Simulation summary

Formula  Symmetry  Case  Theory  Remark  Result
CaSnSr  F-43m  -  HSE06  -  lowest zone-centre optic mode frequency (negative when imaginary) 120.8 1/cm
Mg4N4Zr  P-1  native Zr interstitial  r2SCAN with HSE06 band edges  further charges may be stable  number of unpaired spins in charge state +4 0.00; number of unpaired spins in charge state +3 1; number of unpaired spins in charge state +2 2
CuNaS3Sn  P21/m  -  r²SCAN  -  E_hull 49 meV/atom; cohesion energy 3.54 eV per atom; D_calc 3.88 g/cm³; formation energy per atom including spin-orbit coupling -0.685 eV per atom
Sc3Fe2  P4132  -  r²SCAN  -  E_form 0.1 eV per atom
MnPdSc2  P4/mmm  -  r²SCAN  -  K0 84 GPa
In2O5Ra2  Ima2  Ra vacancy defect, Δμ at the growth limit of lowest defect ΔHf  r2SCAN with HSE06 band edges  -  formation energy at the VBM for charge state +1 4.55 eV; formation energy at the VBM for charge state -1 4.91 eV; formation energy at the VBM for charge state -2 5.60 eV
CrGa2Ir4Mn  P4/mmm  -  r²SCAN  -  number of electrons in occupied 4s states per Ga atom 1.2; occupied Ga 4s band centre relative to EF -8.12 eV; number of electrons in occupied 4p states per Ga atom 2.4; occupied Ga 4p band centre relative to EF -4.89 eV
FrH4K  P1  -  r²SCAN  -  E_hull 47 meV/atom; D_calc 3.25 g/cm³; formation energy per atom including spin-orbit coupling -0.114 eV per atom